First-principles data

Ba2AgPtO6 (space group I4/m); r²SCAN; cell volume (Z = 2) 290.0 Å³
Zr4C2ON (space group P2/m); r²SCAN; unit-cell volume 100.8 Å³; number of formula units Z 1
LaBC (space group I4mm); SevenNet-0 (machine-learned potential); unit cell volume (Z = 2) 108.3 Å³
HfZrTi2O8 (space group C222); GGA-PBE; cell volume 310.9 Å³; number of formula units Z 2; volume per atom 12.96 Å³
W3AgS3 (space group P63/m); GFN1-xTB (tight binding); unit cell volume 237.2 Å³; number of atoms in the cell 14
CuZn3Al12 (space group P4/mmm); r²SCAN; unit-cell volume 246.9 Å³; number of atoms in the cell 16; volume per atom 15.43 Å³
Mo4Sn3PbO16 (space group R3); GGA-PBEsol; cell volume V (hexagonal axes, Z = 3) 1163 Å³
Zr5Se2S2 (space group C2/m); GGA-PBEsol; unit cell volume 370.1 Å³; number of atoms in the cell 18; volume per atom 20.56 Å³